| compound | space group | method | remark | result |
|---|---|---|---|---|
| tetragonal ErTiGe (erbium titanium germanide) | P4/nmm, tetragonal | PBEsol | - | volume of the conventional unit cell (Z = 2) 122.2 Å³ |
| Al3S4Cl | C2 | r2SCAN | - | volume of the conventional unit cell 755.5 Å³; number of atoms in the cell 32; volume per atom 23.61 Å³ |
| monoclinic Mo₂Ru₂CN | Pm, monoclinic | vdW-DF2 | - | cell volume (Z = 1) 76.89 Å³ |
| monoclinic HfTiMo₂Si₈ (hafnium titanium molybdenum silicide) | Pm, monoclinic | SevenNet-l3i5 (machine-learned potential) | - | unit cell volume 175.0 Å³; number of formula units Z 1; volume per atom 14.59 Å³ |
| triclinic ordered Sr₀.₅Ca₀.₅Ge₂O₅ | P1, triclinic | rigid-ion Morse (force field) | doubtful | conventional cell volume 193.9 Å³; number of atoms in the cell 16 |
| half-Heusler LiZnAs | - | PET-OMat-S (machine-learned potential) | - | cell volume V 212.1 Å³; number of formula units Z 4 |
| monoclinic Zn₃CdSSeTe₂ | Cm, monoclinic | r2SCAN | - | cell volume V 418.2 Å³; number of formula units Z 2 |
| monoclinic TlCuPTeSe₂ | P2₁/c, monoclinic | r2SCAN | - | conventional cell volume (Z = 4) 666.7 Å³; volume per atom 27.78 Å³ |
| tetragonal AgGa₂AsSe₂ | I-4m2, tetragonal | r2SCAN | - | unit-cell volume (Z = 2) 290.7 Å³ |
| tetragonal Ba₂TbNbO₆ (barium terbium niobium oxide) | I4/m, tetragonal | HSE06+D3 | - | unit cell volume 294.0 Å³; number of atoms in the cell 20 |
| 1T-HfSe₂ | P-3m1, trigonal | LDA | - | cell volume V (Z = 1) 69.41 Å³; volume per atom 23.14 Å³ |
| cubic intermetallic MgCaAuAg | F-43m, cubic | MS0 | - | volume of the conventional unit cell (Z = 4) 336.2 Å³ |
| TlKS | Pnma | LDA | doubtful: it relaxed to a cell whose proportions differ from the given one's by over 8% | cell volume (12 atoms) 321.8 Å³; volume per atom 26.82 Å³ |
| monoclinic Ta₄CP | C2/m, monoclinic | HSE06 | - | unit cell volume 185.1 Å³; number of formula units Z 2 |
| hexagonal intermetallic LuNi₄Cu | P-6m2, hexagonal | PBE | - | unit cell volume (Z = 1) 81.36 Å³ |
| K3MnGa2O6(OH)4 | Cm | r2SCAN | - | volume of the conventional unit cell (40 atoms) 593.6 Å³ |
| Ta2C | P63mc | PBEsol | - | unit cell volume (12 atoms) 163.7 Å³ |
| tetragonal intermetallic Ca₅PdCd₄ | P4/mmm, tetragonal | PBEsol | - | unit-cell volume (Z = 1) 254.6 Å³ |
| Lu2NbVO8 | I-4m2 | HSE06 | - | conventional cell volume (Z = 2) 324.4 Å³ |
| hexagonal intermetallic SrPt₃Ag₂ | P6/mmm, hexagonal | r2SCAN | - | unit cell volume (6 atoms) 117.1 Å³ |
| NiGe2 | C2/m | r2SCAN | - | unit-cell volume 179.9 Å³; number of formula units Z 4 |
| MgZn12 | P6/mmm | r2SCAN | - | cell volume V 196.2 Å³; number of formula units Z 1 |
| tetragonal intermetallic AuCu₂Zn | I-4m2, tetragonal | r2SCAN+rVV10 | - | unit-cell volume 106.7 Å³; number of atoms in the cell 8 |
| SrCuBi | Cmcm | r2SCAN | - | volume of the unit cell 332.3 Å³; number of atoms in the cell 12; volume per atom 27.69 Å³ |
| tetragonal CsCdIn₂As₃ (cesium cadmium indium arsenide) | P4₂/mmc, tetragonal | r2SCAN | - | unit-cell volume (14 atoms) 435.7 Å³ |
| Ce3Ir2Cu2Si4 | Immm | r2SCAN | - | cell volume (Z = 2) 409.2 Å³ |
| orthorhombic Mg₇Ta₁₆SbO₄₈ | Fmmm, orthorhombic | HSE06 | - | unit cell volume 3335 Å³; number of atoms in the cell 288 |
| SiTe2 | P41212 | r2SCAN | doubtful: two programs disagree under PBEsol | unit cell volume 410.1 Å³; number of formula units Z 4; volume per atom 34.18 Å³ |
| orthorhombic ordered CdSe₀.₅S₀.₂₅Te₀.₂₅ | Cmmm, orthorhombic | SevenNet-l3i5 (machine-learned potential) | - | conventional cell volume (16 atoms) 386.6 Å³; volume per atom 24.16 Å³ |
| WMo2N3 | C2/m | LAK | - | unit cell volume 247.5 Å³; number of atoms in the cell 24 |
| tetragonal intermetallic ZrTiCoPd | P4mm, tetragonal | EAM (force field) | doubtful: it relaxed to a cell whose proportions differ from the given one's by over 8% | unit-cell volume 66.61 Å³; number of formula units Z 1 |
| monoclinic Mg₄Te₃S | Cm, monoclinic | r2SCAN | - | unit-cell volume 489.1 Å³; number of formula units Z 2 |